Task: estimate the r²SCAN+rVV10 with HSE06 band edges result for vanadium substituting for indium in Ba<sub>3</sub>InSe<sub>4</sub>Br (I4/mcm, tetragonal).
Answer: ZPL position for electron capture by a center of charge +1 1.65 eV, relaxation energy for electron capture in charge state +1 0.61 eV, mean phonon energy of the q → q − 1 electron-capture transition with q = +1 22 meV, lower-bound estimate of the Huang–Rhys parameter S for electron trapping in charge state +1 27.3, classical energy barrier to non-radiative electron capture by the defect in charge state +1 0.44 eV and emission peak energy for radiative electron capture in charge state +1 1.03 eV

Q: What does r²SCAN with HSE06 band edges give for magnesium substituting for aluminum (MgAl) in Ba<sub>3</sub>Al<sub>4</sub>O<sub>9</sub> (P-1, triclinic) (2i site at (0.41, 0.18, 0.81)) (remark: further charges may be stable)?
A: The ZPL position for electron capture by a center of charge 0 is 4.00 eV, the relaxation energy for electron capture in charge state 0 is 1.27 eV, the mean phonon energy of the q → q − 1 electron-capture transition with q = 0 is 56 meV, the lower-bound estimate of the Huang–Rhys parameter S for electron trapping in charge state 0 is 22.8, the classical energy barrier to non-radiative electron capture by the defect in charge state 0 is 1.47 eV and the emission peak energy for radiative electron capture in charge state 0 is 2.73 eV.

Task: estimate the r²SCAN+rVV10 with HSE06 band edges result for oxygen substituting for tellurium (OTe) in RhGeTe<sub>3</sub> (R-3, rhombohedral).
Answer: zero-phonon energy for hole capture at a centre of charge -1 0.41 eV, reorganisation energy λ for hole capture by a centre of charge -1 0.08 eV, emission maximum assuming radiative hole capture by a center of charge -1 0.33 eV and PL band width W(300 K) for hole capture by the -1 state 0.15 eV

Q: What does DFT-HSE06 give for strontium substituting for carbon (SrC) in 4H-silicon carbide (on the 2a site, fractional coordinates 0, 0, 0.19) (remark: further charges may be stable)?
A: The ZPL position for electron capture by a center of charge +3 is 1.60 eV, the relaxation energy for electron capture in charge state +3 is 0.24 eV, the mean phonon energy of the q → q − 1 electron-capture transition with q = +3 is 75 meV, the lower-bound estimate of the Huang–Rhys parameter S for electron trapping in charge state +3 is 3.3, the classical energy barrier to non-radiative electron capture by the defect in charge state +3 is 1.88 eV and the emission peak energy for radiative electron capture in charge state +3 is 1.35 eV.

Q: What does r²SCAN with HSE06 band edges give for nitrogen substituting for oxygen (NO) in alpha-lithium orthoborate (4e site (0.14, 0.17, 0.72))?
A: The ZPL position for electron capture by a center of charge 0 is 3.98 eV, the relaxation energy for electron capture in charge state 0 is 1.27 eV, the mean phonon energy of the q → q − 1 electron-capture transition with q = 0 is 96 meV, the lower-bound estimate of the Huang–Rhys parameter S for electron trapping in charge state 0 is 13.2, the classical energy barrier to non-radiative electron capture by the defect in charge state 0 is 1.44 eV and the emission peak energy for radiative electron capture in charge state 0 is 2.71 eV.

Task: estimate the r²SCAN with HSE06 band edges result for the nitrogen self-interstitial (N<sub>i</sub>) in InGaN<sub>2</sub> (Pmc2<sub>1</sub>, orthorhombic).
Answer: ZPL position for electron capture by a center of charge +2 1.09 eV and relaxation energy for electron capture in charge state +2 0.86 eV

Q: What does r²SCAN with HSE06 band edges give for yttrium substituting for barium (YBa) in Ba<sub>2</sub>LaTaO<sub>6</sub> (C2/m, monoclinic) (remark: further charges may be stable)?
A: The zero-phonon energy for hole capture at a centre of charge 0 is 4.65 eV, the reorganisation energy λ for hole capture by a centre of charge 0 is 0.95 eV, the average phonon energy for hole capture in charge state 0 is 72 meV, the S (Huang–Rhys, lower bound) for h⁺ capture at q = 0 is 13.2, the crossing-point barrier for nonradiative multiphonon hole capture by the center in charge state 0 is 3.62 eV and the emission maximum assuming radiative hole capture by a center of charge 0 is 3.70 eV.

Q: What does r²SCAN with HSE06 band edges give for carbon substituting for antimony (CSb) in Ti<sub>2</sub>Ni<sub>2</sub>GaSb (I-42d, tetragonal) (remark: further charges may be stable)?
A: The ZPL position for electron capture by a center of charge 0 is 0.55 eV, the relaxation energy for electron capture in charge state 0 is 0.36 eV, the mean phonon energy of the q → q − 1 electron-capture transition with q = 0 is 20 meV, the lower-bound estimate of the Huang–Rhys parameter S for electron trapping in charge state 0 is 17.6 and the classical energy barrier to non-radiative electron capture by the defect in charge state 0 is 0.03 eV.

Q: What does r²SCAN with HSE06 band edges give for V on Be's site in Be4Te3Se (P-4m2) (site 2g at 0 0.5 0.61)?
A: The ZPL position for electron capture by a center of charge +1 is 1.96 eV, the relaxation energy for electron capture in charge state +1 is 0.26 eV, the mean phonon energy of the q → q − 1 electron-capture transition with q = +1 is 37 meV, the lower-bound estimate of the Huang–Rhys parameter S for electron trapping in charge state +1 is 7.2, the classical energy barrier to non-radiative electron capture by the defect in charge state +1 is 2.72 eV and the emission peak energy for radiative electron capture in charge state +1 is 1.70 eV.

Q: What does r²SCAN with HSE06 band edges give for a vacancy on the boron sublattice (VB) in ScIn(BO<sub>3</sub>)<sub>2</sub> (R-3, rhombohedral)?
A: The zero-phonon energy for hole capture at a centre of charge -3 is 3.19 eV, the reorganisation energy λ for hole capture by a centre of charge -3 is 0.84 eV, the average phonon energy for hole capture in charge state -3 is 63 meV, the S (Huang–Rhys, lower bound) for h⁺ capture at q = -3 is 13.4, the crossing-point barrier for nonradiative multiphonon hole capture by the center in charge state -3 is 1.65 eV and the emission maximum assuming radiative hole capture by a center of charge -3 is 2.36 eV.

Q: What does r²SCAN+rVV10 with HSE06 band edges give for a vacancy on the gallium sublattice (VGa) in GaTeCl (Pnnm, orthorhombic) (remark: further charges may be stable)?
A: The ZPL position for electron capture by a center of charge 0 is 1.75 eV, the relaxation energy for electron capture in charge state 0 is 0.29 eV, the mean phonon energy of the q → q − 1 electron-capture transition with q = 0 is 24 meV and the emission peak energy for radiative electron capture in charge state 0 is 1.47 eV.

Q: What does r²SCAN with HSE06 band edges give for Mg vacancy in Mg2AsN3 (Cmc21) (remark: further charges may be stable)?
A: The ZPL position for electron capture by a center of charge -1 is 2.24 eV, the relaxation energy for electron capture in charge state -1 is 0.84 eV, the mean phonon energy of the q → q − 1 electron-capture transition with q = -1 is 67 meV, the lower-bound estimate of the Huang–Rhys parameter S for electron trapping in charge state -1 is 12.6, the classical energy barrier to non-radiative electron capture by the defect in charge state -1 is 0.59 eV and the emission peak energy for radiative electron capture in charge state -1 is 1.40 eV.